r2SCAN+rVV10 run on Ta₂O₅–BaO–TiO₂–Nb₂O₅ glass (38.2 mol% Ta₂O₅, 27.9 mol% BaO, 25 mol% TiO₂, 8.8 mol% Nb₂O₅) (remark: a learned potential made the glass; this method failed its lab check; its conductivities tend to be low) finished: Allen-Feldman thermal conductivity (100 K) = 0.331 W/(m K), Allen-Feldman thermal conductivity (150 K) = 0.441 W/(m K), Allen-Feldman thermal conductivity (200 K) = 0.522 W/(m K), Allen-Feldman thermal conductivity (250 K) = 0.582 W/(m K), Allen-Feldman thermal conductivity (400 K) = 0.683 W/(m K), Allen-Feldman thermal conductivity (500 K) = 0.716 W/(m K)
r2SCAN meta-GGA run on perovskite yttrium orthoscandate, T = 600 K finished: lattice thermal conductivity = 2.1 W/(m K), isotopically pure lattice thermal conductivity = 2.1 W/(m K), lattice thermal conductivity in 100 nm grains = 1.9 W/(m K), lattice thermal diffusivity = 0.65 mm²/s, isochoric heat capacity = 3.17 MJ/(m³ K), heat capacity weighted anharmonic linewidth percent of frequency = 7.6
r2SCAN meta-GGA run on La5Pt2As (space group I4/mcm) finished: plasma frequency = 2.06 eV, rms Fermi velocity = 2.66 ×10⁵ m/s, resistivity times mean free path = 34.7 ×10⁻¹⁶ Ω m², lowest plasma frequency = 1.37 eV, highest plasma frequency = 2.34 eV, resistivity times mean free path along best axis = 28.6 ×10⁻¹⁶ Ω m²
HSE06 hybrid DFT run on beta1-K₂ThF₆ finished: electronic permittivity = 2.19, refractive index = 1.48, birefringence = 0.032, reflectance below the gap = 0.037, electronic polarisability = 9.64 Å³ per formula unit; vs experimental value: K2ThF6 (phase not stated): refractive index = 1.488 (at 589 nm, middle principal value)